Within r2SCAN+U, monoclinic NaMoF4 (space group P21/c, no. 14) is found to have an enthalpy of formation of -2.88 eV per atom.
hexagonal K3CoO3Br (space group P63/m, no. 176) was studied in r2SCAN+U, where its density equals 2.96 g/cm3 and its formation energy with respect to competing phases equals 44 meV per atom.
rutile GeO2 (space group P42/mnm) was studied in HSE06@PBE, where its calculated E_g^dir equals 3.415 eV. In experiments on it, the optical gap is 5.35 eV (rutile, direct-allowed transition).
Within r²SCAN, tetragonal LaNiPb (space group I41md, no. 109) is found to have a formation energy with respect to competing phases of 104 meV per atom and a DOS at E_F of 0.76 per eV per atom.